HfTi$_{2}$P (space group Cmcm, no. 63) | r²SCAN (remark: metallic, and in good metals electrons carry most of the heat) | electronic thermal conductivity from the Wiedemann–Franz law at 300 K 18 W m⁻¹ K⁻¹ | B/G 1.75 | longitudinal sound velocity 5.91 km/s | shear sound velocity 3.36 km/s | Debye-averaged speed of sound 3.74 km/s | T$_{D}$ 437 K | minimum lattice contribution to the thermal conductivity 1.1 W m⁻¹ K⁻¹
eta-Ti3N2 (space group R-3m) | r²SCAN (remark: metallic, and in good metals electrons carry most of the heat) | electronic thermal conductivity from the Wiedemann–Franz law at 300 K 18 W m⁻¹ K⁻¹ | B/G 1.62 | longitudinal sound velocity 8.84 km/s | shear sound velocity 5.14 km/s | Debye-averaged speed of sound 5.70 km/s | T$_{D}$ 760 K | minimum lattice contribution to the thermal conductivity 2.1 W m⁻¹ K⁻¹
ThCr2Si2-type SrCo$_{2}$Si$_{2}$ | r²SCAN (remark: metallic, and in good metals electrons carry most of the heat) | electronic thermal conductivity from the Wiedemann–Franz law at 300 K 48 W m⁻¹ K⁻¹ | B/G 1.22 | longitudinal sound velocity 5.72 km/s | shear sound velocity 3.58 km/s | Debye-averaged speed of sound 3.94 km/s | T$_{D}$ 461 K | minimum lattice contribution to the thermal conductivity 1.1 W m⁻¹ K⁻¹
HfTiPd$_{2}$Cu$_{2}$Al$_{2}$ (space group P$\bar{4}$m2, no. 115) | r²SCAN (remark: metallic, and in good metals electrons carry most of the heat) | electronic thermal conductivity from the Wiedemann–Franz law at 300 K 18 W m⁻¹ K⁻¹ | B/G 3.44 | longitudinal sound velocity 5.06 km/s | shear sound velocity 2.32 km/s | Debye-averaged speed of sound 2.61 km/s | T$_{D}$ 316 K | minimum lattice contribution to the thermal conductivity 0.89 W m⁻¹ K⁻¹
LaMg$_{2}$Cu$_{9}$ (space group P6$_{3}$/mmc, no. 194) | r²SCAN (remark: metallic, and in good metals electrons carry most of the heat) | electronic thermal conductivity from the Wiedemann–Franz law at 300 K 31 W m⁻¹ K⁻¹ | B/G 2.39 | longitudinal sound velocity 4.81 km/s | shear sound velocity 2.49 km/s | Debye-averaged speed of sound 2.79 km/s | T$_{D}$ 339 K | minimum lattice contribution to the thermal conductivity 0.91 W m⁻¹ K⁻¹
ZrNbAlC (space group P$\bar{6}$m2, no. 187) | r²SCAN (remark: metallic, and in good metals electrons carry most of the heat) | electronic thermal conductivity from the Wiedemann–Franz law at 300 K 18 W m⁻¹ K⁻¹ | B/G 1.50 | longitudinal sound velocity 7.16 km/s | shear sound velocity 4.26 km/s | Debye-averaged speed of sound 4.71 km/s | T$_{D}$ 559 K | minimum lattice contribution to the thermal conductivity 1.4 W m⁻¹ K⁻¹
HfZrMoPd (space group P4mm, no. 99) | r²SCAN (remark: metallic, and in good metals electrons carry most of the heat) | electronic thermal conductivity from the Wiedemann–Franz law at 300 K 36 W m⁻¹ K⁻¹ | B/G 2.96 | longitudinal sound velocity 4.61 km/s | shear sound velocity 2.22 km/s | Debye-averaged speed of sound 2.50 km/s | T$_{D}$ 283 K | minimum lattice contribution to the thermal conductivity 0.73 W m⁻¹ K⁻¹
Ru$_{2}$GeSb (space group Pmc2$_{1}$, no. 26) | r²SCAN (remark: metallic, and in good metals electrons carry most of the heat) | electronic thermal conductivity from the Wiedemann–Franz law at 300 K 8.4 W m⁻¹ K⁻¹ | B/G 1.93 | longitudinal sound velocity 5.28 km/s | shear sound velocity 2.92 km/s | Debye-averaged speed of sound 3.25 km/s | T$_{D}$ 380 K | minimum lattice contribution to the thermal conductivity 0.95 W m⁻¹ K⁻¹